DFT results

crystal  symmetry  case  functional  remark  result
ceria (CeO₂)  -  point defect Moᵢ  HSE06  -  trap level Et − Ev (6+/4+) 1.37 eV; trap depth Ec − Et (6+/4+) 2.14 eV; trap level Et − Ev (4+/3+) 1.85 eV; trap depth Ec − Et (4+/3+) 1.66 eV; trap level Et − Ev (3+/2+) 1.96 eV; trap depth Ec − Et (3+/2+) 1.55 eV
Zr₂ZnIn  I4/mmm, No. 139  -  PET-OMat-S (machine-learned potential)  -  C44 79.52 GPa; VRH Poisson's ratio 0.331; aggregate compressional wave velocity VP 4.328 km/s; aggregate shear-wave velocity VS 2.173 km/s; θD^el 265.4 K
Na₂CdSiS₂Se₂  Fmm2, No. 42  -  PBEsol  doubtful  direction-averaged hole mass mh (harmonic mean) 0.946 mₑ
MgCdSn2Bi4  I-4  -  PBEsol  -  lowest zone-center optical phonon frequency (negative if imaginary) 13.55 cm-1
Sr₂AuO₂I  R-3m, No. 166  -  PBEsol  -  static dielectric constant 9
ordered Cd₀.₇₅Zn₀.₂₅Se  P3m1, No. 156  -  PBEsol  without LO-TO splitting  highest Γ-point phonon frequency 219 cm-1
AuTlSb  Pna2₁, No. 33  -  r2SCAN+rVV10  -  minimum Au–Sb interatomic distance 2.71 Å; minimum Au–Tl interatomic distance 2.89 Å
PdPS (palladium phosphide sulfide)  Pca2₁, No. 29  -  r²SCAN  -  formation energy from the elements -0.4 eV atom⁻¹
ZrTiVO₆  Pmn2₁, No. 31  -  r2SCAN+U  -  volumetric mass density 5.04 g/cm^3; E_hull (compound itself excluded from the hull) 7 meV/atom
K₂AgClF₆  P-1, No. 2  -  HSE06  -  calculated smallest valence-to-conduction band separation at the same k-point 2.62 eV; bandgap calculated with spin–orbit coupling (SOC) 2.54 eV
BaEuI₂F₂  P4mm, No. 99  -  HSE06  -  calculated Eg 3.4 eV
MgHgI2  R-3m  -  HSE06  -  calculated Eg 3.1 eV
Y₂ScRu  Imm2, No. 44  -  r²SCAN  -  unscreened intraband plasma energy 3.28 eV; lowest bare plasma energy over all polarisations 2.65 eV; position of the lowest plasmon resonance 11.64 eV; solar absorptance at zero transmittance 45 %; luminous transmittance of a 10 nm thick film 27 %; hyperbolic bandwidth 0.00 eV
chalcopyrite CdSnP2  I-42d  -  r2SCAN+rVV10  -  bulk modulus K 68 GPa
Na₂AgInBr₆  R3, No. 146  -  r2SCAN+rVV10  -  density of states effective mass for electrons 0.41 mₑ; conduction-band effective DOS at 300 K 6.7e+18 cm^-3; E_CB2 − E_CB1 3.31 eV; hole effective mass mh* 2.4 mₑ; mdh* 5.4 mₑ; effective density of states in the valence band at 300 K 3.1e+20 cm^-3
ordered Sr₀.₇₅Ca₀.₂₅Se  Pm-3m, No. 221  +2.25% shear, axes [110] and [001]  PBEsol  -  ⟨dNN⟩ 3.066 Å; shortest Sr nearest-neighbour distance 3.066 Å; maximum first-shell bond length around strontium 3.066 Å
Ba₂IrAgZn₆  Fm-3m, No. 225  -  r²SCAN  -  highest pure quadrupole resonance frequency of zinc 11.5 MHz
RhAs₄  P2₁/c, No. 14  -  r²SCAN  -  cell volume per atom 19 A^3/atom
Ga3BN2P2  P3m1  -  PBEsol  -  density of electronic states g(E) within roughly 0.2 eV on either side of the Fermi level 0.059 states/eV per atom; GH 75.32 GPa; Hill-averaged Young's modulus 190.6 GPa; C11 235.2 GPa; C12 83.96 GPa; C13 64.69 GPa
Na₂HgSiSe₄  I-42m, No. 121  -  MACE-MPA-0 (machine-learned potential)  -  formation energy from the elements -0.7 eV atom⁻¹
Sr₂Pd₃Ga₄Sn  P-4m2, No. 115  -  r²SCAN  -  calculated Eg 0.0 eV
Pb₃TeO₄I₂  Amm2, No. 38  -  r²SCAN  -  11 component of the elastic stiffness tensor in Voigt notation 112 GPa; 12 component of the elastic stiffness tensor in Voigt notation 28.0 GPa; 13 component of the elastic stiffness tensor in Voigt notation 27.4 GPa; 22 component of the elastic stiffness tensor in Voigt notation 102 GPa; 23 component of the elastic stiffness tensor in Voigt notation 26.7 GPa; 33 component of the elastic stiffness tensor in Voigt notation 48.0 GPa
Pt2In2O7  Fd-3m  -  r²SCAN  -  average Pt Bader charge 1.66 e; average In Bader charge 1.97 e; average O Bader charge -1.04 e
Cr₀.₀₄₈Hf₀.₉₅₂Se₂  P-3m1, No. 164  random substitutional alloy  r2SCAN+rVV10  -  alloy mixing energy E_mix 3.9 meV/atom; symmetric Margules parameter W 0.258 eV per shared site; total spin moment per atom 0.05 μB/atom; volumetric mass density 7.34 g/cm^3; unit-cell volume increase over the Vegard value -0.2 %
La₄IrGa₃  Pmm2, No. 25  -  r²SCAN  -  Bader volume averaged over La sites 25.5 Å3; Bader volume averaged over Ir sites 30.5 Å3; Bader volume averaged over Ga sites 27.3 Å3
CrIrPt2  P4mm  -  r²SCAN  -  density of states at the Fermi energy including spin-orbit interaction 0.79 per eV per atom; cohesive energy per atom with spin-orbit coupling (SOC) 5.27 eV atom⁻¹
ZnTe  F-43m  interstitial Te  r2SCAN+rVV10 with HSE06 band edges  -  FWHM at 300 K of the luminescence from electron capture by a centre of charge +1 0.21 eV
Er₂NO  R-3m, No. 166  -  SevenNet-l3i5 (machine-learned potential)  not the ground state; without LO-TO splitting  highest Γ-point phonon frequency 401 cm-1
ordered In₀.₈₇₅Al₀.₁₂₅As  F-43m, No. 216  -  r²SCAN  -  bulk modulus K 60 GPa
chalcopyrite In₀.₅Ga₀.₅As  -  -  r2SCAN+rVV10  -  vibrational free energy F_vib at T = 50 K 30 meV/atom; vibrational free energy F_vib at T = 100 K 25 meV/atom; vibrational free energy F_vib at T = 200 K 4 meV/atom; vibrational free energy F_vib at T = 298 K -27 meV/atom; vibrational free energy F_vib at T = 600 K -167 meV/atom; vibrational free energy F_vib at T = 1000 K -411 meV/atom
Sr₂P₆O₁₇  P2₁, No. 4  point defect Cl(O), 2a (0.46, 0.52, 0.56)  HSE06  -  trap level Et − Ev (+/-) 4.32 eV; trap depth Ec − Et (+/-) 3.17 eV
MgZn₆Se₇  R3m, No. 160  -  PBEsol  doubtful  lattice contribution to the c-axis thermal conductivity at 300 K 10.62 W/m·K